DFT results

tetragonal aluminum orthoarsenate [I-4, no. 82], at T = 600 K by r2SCAN → force from third-order IFCs as % of that from second-order IFCs at classical thermal displacements 20
rhombohedral Na2TeBr6 [R-3, no. 148], at T = 300 K by r²SCAN+rVV10 → force from third-order IFCs as % of that from second-order IFCs at classical thermal displacements 24, Γ_4ph as a percentage of Γ_total for heat-carrying phonons 18, coherence contribution to lattice thermal conductivity in percent 17
tetragonal NaEuCu2F8 [I422, no. 97], at T = 300 K by r2SCAN → force from third-order IFCs as % of that from second-order IFCs at classical thermal displacements 20, Γ_4ph as a percentage of Γ_total for heat-carrying phonons 18, coherence contribution to lattice thermal conductivity in percent 18
monoclinic copper metagermanate [C2/m, no. 12], at T = 600 K by r²SCAN+rVV10 → force from third-order IFCs as % of that from second-order IFCs at classical thermal displacements 23, Γ_4ph as a percentage of Γ_total for heat-carrying phonons 12, coherence contribution to lattice thermal conductivity in percent 6
CsYCdSe3 [Cmcm], at 600 K by r²SCAN+rVV10 → force from third-order IFCs as % of that from second-order IFCs at classical thermal displacements 30, Γ_4ph as a percentage of Γ_total for heat-carrying phonons 24, coherence contribution to lattice thermal conductivity in percent 18
dolomite-type SrSn(BO3)2, at T = 600 K by r2SCAN → force from third-order IFCs as % of that from second-order IFCs at classical thermal displacements 19, Γ_4ph as a percentage of Γ_total for heat-carrying phonons 13, coherence contribution to lattice thermal conductivity in percent 10
olivine-type beryllium aluminium oxide, at T = 600 K by r2SCAN → force from third-order IFCs as % of that from second-order IFCs at classical thermal displacements 16, Γ_4ph as a percentage of Γ_total for heat-carrying phonons 6, coherence contribution to lattice thermal conductivity in percent 11